First-principles data

With the Bethe-Salpeter equation (on r2SCAN's bands), we obtain for cotunnite (PbCl₂) a Bethe-Salpeter binding energy E_b of the first singlet exciton of 0.432 eV, an E(first bright exciton) − E(S_1) of 0.000 meV, a total oscillator strength of the first bright excitonic transition of 0.27 per nm³ and an exciton singlet–triplet splitting of 302.6 meV.
With the Bethe-Salpeter equation (on r2SCAN's bands), we obtain for rhombohedral Ba₂CuO₂Br [R3̄m] a Bethe-Salpeter binding energy E_b of the first singlet exciton of 1.147 eV, an E(first bright exciton) − E(S_1) of 16 meV, an energy difference ΔE between the first non-dark singlet state and the lowest singlet state of 16 meV, a total oscillator strength of the first bright excitonic transition of 0.13 per nm³, an oscillator strength of the first bright exciton along its strongest polarization direction of 0.2 per nm³ and an exciton singlet–triplet splitting of 123.2 meV.
Calculations on Sr8Al12O21Te2 [Pm] (gap: HSE06) with the Bethe-Salpeter equation (on r2SCAN's bands) yield a Bethe-Salpeter binding energy E_b of the first singlet exciton of 0.931 eV, a total oscillator strength of the first bright excitonic transition of 0.63 per nm³, an oscillator strength of the first bright exciton along its strongest polarization direction of 1.9 per nm³ and an exciton singlet–triplet splitting of 643.4 meV.
With the Bethe-Salpeter equation (on r2SCAN's bands), we obtain for wolframite-type MgMoO₄ a Bethe-Salpeter binding energy E_b of the first singlet exciton of 0.872 eV, an E(first bright exciton) − E(S_1) of 30 meV, a total oscillator strength of the first bright excitonic transition of 1.24 per nm³, an oscillator strength of the first bright exciton along its strongest polarization direction of 3.7 per nm³ and an exciton singlet–triplet splitting of 279.7 meV.
With the Bethe-Salpeter equation (on r2SCAN's bands), we obtain for CaBe(CO3)2 [C2221] a Bethe-Salpeter binding energy E_b of the first singlet exciton of 3.073 eV, an E(first bright exciton) − E(S_1) of 1596 meV and an exciton singlet–triplet splitting of 284.5 meV.
With the Bethe-Salpeter equation (on r2SCAN's bands), we obtain for triclinic CsHSO₄ [P1] a Bethe-Salpeter binding energy E_b of the first singlet exciton of 1.585 eV, an E(first bright exciton) − E(S_1) of 676 meV, a total oscillator strength of the first bright excitonic transition of 0.14 per nm³, an oscillator strength of the first bright exciton along its strongest polarization direction of 0.4 per nm³ and an exciton singlet–triplet splitting of 381.8 meV.